Calculated properties

When Au₃CuNbAs₃ in C2/m, no. 12 is calculated with r2SCAN+rVV10, the conventional cell volume is 2824 Å³ and the number of atoms in the cell is 160.
When Au₂RbCs₃AsP in Pm, no. 6 is calculated with PET-MAD-S 1.6 (machine-learned potential), the conventional cell volume is 281.6 Å³ and the number of formula units Z is 1.
We ran DFT (LDA) on Se in C2/m, no. 12 and found that its conventional cell volume (6 atoms) is 129.1 Å³.
When Zn₂Cu₂Ca₃P₄ in P-3m1, no. 164 is calculated with r2SCAN+rVV10, the conventional cell volume is 202.4 Å³ and the number of formula units Z is 1.
When La9Mg5Al2 in P4/mmm is calculated with DFT (r2SCAN), the conventional cell volume (Z = 1) is 500.3 Å³ and the volume per atom is 31.27 Å³.
We ran DFT (r2SCAN) on HfAsBi in P4/nmm, no. 129 and found that its conventional cell volume is 143.6 Å³ and its number of formula units Z is 2.
When Hf₃ScN₄ in Cmmm, no. 65 is calculated with DFT (r2SCAN), the conventional cell volume is 184.1 Å³ and the number of formula units Z is 2.
When Mg4TeSe3 in R3m is calculated with r2SCAN+rVV10, the conventional cell volume (hexagonal axes) is 666.2 Å³, the number of formula units Z is 3 and the volume per atom is 27.76 Å³.
We ran hybrid DFT (HSE06) on Hg₂GeS₄ in I-42m, no. 121 and found that its conventional cell volume is 359.7 Å³, its number of atoms in the cell is 14 and its volume per atom is 25.69 Å³.
When YTiO3 in R-3c is calculated with DFT-PBE, the conventional cell volume (hexagonal axes, 30 atoms) is 352.7 Å³.
When NH4Fe(SO4)2·2H2O in P1 is calculated with r2SCAN+U+rVV10, the conventional cell volume is 206.1 Å³ and the number of atoms in the cell is 22.
We ran DFT-PBEsol on PdK₂I₄ in P4/mmm, no. 123 and found that its conventional cell volume (Z = 1) is 285.7 Å³.
We ran DFT (r2SCAN) on GaZr₆Sb₂ in P-62m, no. 189 and found that its conventional cell volume (Z = 1) is 198.3 Å³.
We ran DFT-PBE on SnPbCs₂ICl₅ in Pmmm, no. 47 and found that its conventional cell volume (10 atoms) is 394.5 Å³.
When Rb2In2Sb2O in C2/m is calculated with r2SCAN+rVV10, the conventional cell volume is 427.8 Å³ and the number of atoms in the cell is 14.
We ran PET-OMat-S+D3(BJ) (machine-learned potential) on YClIBr in C2 and found that its conventional cell volume (Z = 4) is 585.3 Å³.
We ran LAK on Tl2SBr3Cl3 in Fmm2 and found that its conventional cell volume (36 atoms) is 1049 Å³ and its volume per atom is 29.13 Å³.
When Zr₄Te₃Se in C2, no. 5 is calculated with hybrid DFT (HSE06), the conventional cell volume is 365.4 Å³ and the number of formula units Z is 2.
When SnRh₂Sr₂ in C2/c, no. 15 is calculated with DFT (r2SCAN), the conventional cell volume (Z = 4) is 490.8 Å³.
We ran SevenNet-0 (machine-learned potential) on AlB2-type TiB₂ and found that its conventional cell volume is 25.77 Å³, its number of formula units Z is 1 and its volume per atom is 8.591 Å³.
When Co2NiGa in F-43m is calculated with DFT-PBEsol, the conventional cell volume (Z = 4) is 177.3 Å³ and the volume per atom is 11.08 Å³.
When K₂TeCl₄I₂ in I4/mmm, no. 139 is calculated with DFT (r2SCAN), the conventional cell volume (Z = 2) is 620.3 Å³.
We ran hybrid DFT (HSE06) on Hf2RhNi in P4/mmm and found that its conventional cell volume (4 atoms) is 66.30 Å³.
When Mo₄Gd₂O₁₅ in P-1, no. 2 is calculated with DFT (r2SCAN), the conventional cell volume is 958.2 Å³, the number of atoms in the cell is 63 and the volume per atom is 15.21 Å³.